r2SCAN gives calcium aluminum pentahydride (P2₁/c) an RMS atomic displacement (H, a axis, 298 K) of 0.158 angstrom, a u_rms(H) along b at 298 K of 0.168 angstrom and a r.m.s. amplitude of thermal vibration of H along the c-axis at T = 298 K of 0.152 angstrom.
r2SCAN gives WAg5 (R32) a ρ(300 K) of 95.1 μΩ-cm.